First-principles data

ErHo5N6 (C2/m) by r2SCAN → nearest-neighbour Er–N distance 2.42 Å, nearest-neighbour Ho–N distance 2.42 Å
GaHfSc2C (P4/mmm) by r2SCAN → nearest-neighbour Sc–C distance 2.22 Å, nearest-neighbour Hf–C distance 2.23 Å, nearest-neighbour Hf–Ga distance 3.14 Å
Sr2ScNi9 (R-3m) by r2SCAN → d_NN(Ni–Ni) 2.36 Å, nearest-neighbour Sc–Ni distance 2.83 Å, nearest-neighbour Sr–Ni distance 2.92 Å
Ru2MgO6 (P4_2/mnm) by r2SCAN → nearest-neighbour Ru–O distance 1.91 Å, nearest-neighbour Mg–O distance 2.05 Å
Zn3Pd2 (R-3m) by r2SCAN → nearest-neighbour Pd–Zn distance 2.58 Å
Al3ZnTi5 (P6_3/mcm) by r2SCAN → nearest-neighbour Ti–Al distance 2.64 Å, d_NN(Ti–Ti) 2.71 Å, d_NN(Zn–Zn) 2.71 Å
K2Pd3NpS6 (Fmmm) by r2SCAN → nearest-neighbour Pd–S distance 2.35 Å, nearest-neighbour Np–S distance 2.71 Å, nearest-neighbour K–S distance 3.21 Å
Ba3BiFe2O9 (P-3m1) by r2SCAN+U → nearest-neighbour Fe–O distance 1.99 Å, nearest-neighbour Bi–O distance 2.11 Å, nearest-neighbour Ba–O distance 2.84 Å